Computed values

Within r²SCAN, Hf2S (#194) is found to have a closest Hf–S contact distance of 2.63 Å. PdIr4Nb5 (#123) (+2% uniaxial strain along [001], other dimensions held) was studied in MS0, where its mean density of states in a window of roughly ±0.2 eV centred on E_F equals 0.822 states/eV per atom. Within r²SCAN, In3Pt12Nb (#123) is found to have a number of 5p electrons per indium atom in filled states of 2.1 and an indium 5p band centre (filled states only, Fermi level at zero) of -4.73 eV. Within HSE, C6H4Cl2CuN2 (#14) is found to have a theoretical minimum direct band gap of 3.22 eV. TbAg(C2O4)(SO4)·H2O (C2/m) was studied in r2SCAN+rVV10 (remark: has imaginary modes; without LO-TO splitting), where its maximum zone-center phonon frequency (no LO-TO splitting) equals 3738 cm⁻¹. Within r2SCAN+rVV10 with HSE06 band edges, a substitutional Ge impurity at the As site in SbAsTeSe2 (#160) is found to have a (0/-) acceptor level above the valence band of 0.00 eV and a (0/-) acceptor level below the conduction band of 0.48 eV. Within HSE, C5H8N2O (#2) is found to have a theoretical bandgap energy of 6.50 eV. Within r2SCAN with HSE06 band edges, the Re2P/3C-SiC (001) interface (remark: this method failed its lab check) is found to have a Schottky barrier Φ_n of 0.37 eV and a Schottky barrier Φ_p of 1.85 eV.